Q: What does r2SCAN+rVV10 give for monolayer PtS₂ in contact with As(0001)?
A: The unrelaxed work of separation is 0.262 J/m², the spacing is 3.29 Å, the work function of the contact is 4.26 eV and the change of vacuum level on adding the sheet is 0.485 eV.

Q: What does r2SCAN+rVV10 give for monolayer WSi₂N₄ in contact with Pt₃Sn(111)?
A: The unrelaxed work of separation is 0.498 J/m², the spacing is 3.18 Å, the work function of the contact is 5.23 eV and the change of vacuum level on adding the sheet is -1.05 eV.

Task: estimate the r2SCAN+rVV10 result for monolayer HfS₂ in contact with TaSe₂.
Answer: unrelaxed work of separation 0.253 J/m², spacing 3.359 Å, work function of the contact 5.617 eV and change of vacuum level on adding the sheet -0.002 eV

Task: estimate the r2SCAN+rVV10 result for monolayer ZrSe₂ in contact with CoSi₂(111).
Answer: unrelaxed work of separation 0.710 J/m², spacing 2.54 Å, work function of the contact 5.20 eV and change of vacuum level on adding the sheet -0.181 eV

Task: estimate the r2SCAN+rVV10 result for monolayer α-In2Se3 (tetrahedral In down) on TaS2.
Answer: unrelaxed work of separation 0.260 J/m², spacing 3.342 Å, work function of the contact 6.132 eV and change of vacuum level on adding the sheet 0.537 eV

Task: estimate the r2SCAN+rVV10 result for monolayer GeS in contact with Ta(111) (remark: the sheet didn't stay whole).
Answer: unrelaxed work of separation 5.938 J/m², spacing 0.782 Å, work function of the contact 3.917 eV and change of vacuum level on adding the sheet 0.776 eV

Task: estimate the r2SCAN+rVV10 result for monolayer SnS₂ in contact with Al(100) (remark: the sheet didn't stay whole).
Answer: unrelaxed work of separation 7.218 J/m², spacing 1.297 Å, work function of the contact 4.363 eV and change of vacuum level on adding the sheet 0.677 eV

Task: estimate the r2SCAN+rVV10 result for monolayer BiOBr on ZrSiSe.
Answer: unrelaxed work of separation 0.225 J/m², spacing 3.42 Å, work function of the contact 4.91 eV and change of vacuum level on adding the sheet -0.0277 eV

Task: estimate the r2SCAN+rVV10 result for monolayer arsenene in contact with Td-MoTe₂.
Answer: unrelaxed work of separation 0.273 J/m², spacing 3.223 Å, work function of the contact 4.831 eV and change of vacuum level on adding the sheet -0.024 eV

Q: What does r2SCAN+rVV10 give for monolayer BiOBr in contact with Au(111)?
A: The unrelaxed work of separation is 0.383 J/m², the spacing is 3.17 Å, the work function of the contact is 5.33 eV and the change of vacuum level on adding the sheet is -0.565 eV.

Q: What does r2SCAN+rVV10 give for monolayer GaTe on Ti(0001)?
A: The unrelaxed work of separation is 1.52 J/m², the spacing is 2.46 Å, the work function of the contact is 4.54 eV and the change of vacuum level on adding the sheet is -0.314 eV.

Q: What does r2SCAN+rVV10 give for monolayer PtSe2 on Ag(100)?
A: The unrelaxed work of separation is 0.902 J/m², the spacing is 2.52 Å and the work function of the contact is 4.35 eV.

Q: What does r2SCAN+rVV10 give for monolayer GeSe on NbC(100)?
A: The unrelaxed work of separation is 0.801 J/m², the spacing is 2.97 Å, the work function of the contact is 3.70 eV and the change of vacuum level on adding the sheet is 0.220 eV.

Q: What does r2SCAN+rVV10 give for monolayer MoSi2N4 on Ta2Se?
A: The unrelaxed work of separation is 0.346 J/m², the spacing is 3.275 Å, the work function of the contact is 3.816 eV and the change of vacuum level on adding the sheet is -0.072 eV.